First-principles data

HSE run on GeMoCSn (P4̄m2) finished: calculated band gap = 0.0 eV
HSE run on Cu₂SrO₂ (I4₁/amd), (001)-oriented surface, terminated by a half-occupied layer of SrO₂ over 2 Cu, from the bulk band edges finished: surface electron affinity χ = 1.3 eV
r²SCAN+U shifted to the HSE06 gap run on NpFeY₂O₈ (Cmmm) finished: refractive index at 589 nm for light polarized along a = 2.31, refractive index along the b axis at 589 nm = 2.13, RI at 589 nm (along c) = 2.43
r²SCAN run on RuLi₂TeO₆ (Pnn2) finished: local magnetic moment on Ru = 1.13 μB
r²SCAN+D4 run on SiTe₂ (P6₃mc) finished: energy barrier for interlayer sliding = 1.20 meV/Å², sliding energy barrier (higher value if there are two interlayer gaps) = 1.20 meV/Å²
r²SCAN run on Bi₃Pt₃NbMg₂ (Cc) finished: Nb-site Vzz = -0.73 ×10²¹ V/m², EFG asymmetry parameter η at the Nb site = 0.50, Nb quadrupolar coupling magnitude = 5.67 MHz, highest-frequency Nb NQR line = 0.925 MHz
r²SCAN+rVV10 run on C4H6AgN3 (Pna21) finished: dNN(C–H) = 1.08 Å, dNN(C–N) = 1.32 Å, dNN(Ag–N) = 2.12 Å
r²SCAN+rVV10 run on a-Al₂₃.₅Hf₆Zr₆Si₁.₉O₆₂.₈ (remark: a learned potential made the glass) finished: phonon heat capacity Cv(500 K) in the harmonic approximation = 0.646 J/g·K, phonon heat capacity Cv(600 K) in the harmonic approximation = 0.677 J/g·K
r²SCAN run on GaZrFe₂ (Pmma) finished: plasma frequency = 2.57 eV, RMS Fermi velocity = 2.69 ×10⁵ m/s, ρ·λ = 22.2 ×10⁻¹⁶ Ω m², ħω_p,min = 1.46 eV, maximum Drude plasma frequency = 3.35 eV, ρλ product along the best axis = 13.7 ×10⁻¹⁶ Ω m²
r²SCAN run on Ag₃Ti₄ (I4/mmm) finished: charge-current spin polarization Pj (majority spin positive) = 0.00 %, lowest plasma frequency ωp along any direction = 4.03 eV, maximum directional plasma frequency ωp,max = 4.15 eV, resistivity–MFP product = 15.7 10⁻¹⁶ Ω m², resistivity times electron mean free path along the axis where the product is smallest = 13.0 10⁻¹⁶ Ω m², resistivity–mean free path product along the least favorable axis = 17.5 10⁻¹⁶ Ω m²
r²SCAN run on NbScMg₂O₆ (R3) finished: E above hull = 21 meV per atom, cohesive energy (E_coh) = 6.29 eV per atom, theoretical density = 4.28 g/cm3
r²SCAN run on Zn₄Mg₄Ba₃ (Immm) finished: ε2^inter(0.5 eV) = 87, ε2^inter(0.75 eV) = 51, ε2^inter(1 eV) = 33, ε2^inter(1.25 eV) = 22, ε2^inter(1.5 eV) = 21, ε2^inter(2 eV) = 20